Calculated properties

crystal & space group & functional & remark & total spin moment [μB/formula unit] \\
\hline
Na2Te3 & Immm & r2SCAN+rVV10 & - & 0.00 \\
rhombohedral Zr$_2$C & R$\bar{3}$m, No. 166 & rev-vdW-DF2 & - & 0.00 \\
NiAs-type CrTe & P6$_3$/mmc, No. 194 & DFT (PBEsol) & - & 3.41 \\
orthorhombic Li$_2$Mn$_3$CoNi$_3$Ga$_2$Ge & Imm2, No. 44 & r2SCAN meta-GGA & - & 12.63 \\
monoclinic RuPS & P2$_1$/c, No. 14 & r2SCAN meta-GGA & - & 0.00 \\
rhombohedral KLaSe$_2$ & R$\bar{3}$m, No. 166 & r2SCAN meta-GGA & - & 0.00 \\
rhombohedral CaSnF$_6$ & R$\bar{3}$, No. 148 & DFT (PBE) & - & 0.00 \\
cubic MgRh$_2$In & Fm$\bar{3}$m, No. 225 & r2SCAN meta-GGA & - & 0.00 \\
RhBO3 & P6322 & r2SCAN meta-GGA & - & 0.00 \\
orthorhombic Ca$_8$As$_2$S$_5$ & Cmc2$_1$, No. 36 & r2SCANh & - & 0.00 \\
rhombohedral Fe$_3$PtSi$_4$ & R3, No. 146 & DFT (PBEsol) & another spin order may be lower & 2.02 \\
tetragonal AgAuI$_2$ & I$\bar{4}$2d, No. 122 & r2SCAN+rVV10 & - & 0.00 \\
rhombohedral Zr$_3$MoSe$_6$ & R$\bar{3}$, No. 148 & N12 & another spin order may be lower & 1.04 \\
orthorhombic TaPt & Pmma, No. 51 & DFT (PBE) & - & 0.00 \\
tetragonal MnFeCoNi & P4mm, No. 99 & r2SCAN meta-GGA & - & 9.5 \\
In31SbTe32S16 & Cm & HSEsol & - & 0.00 \\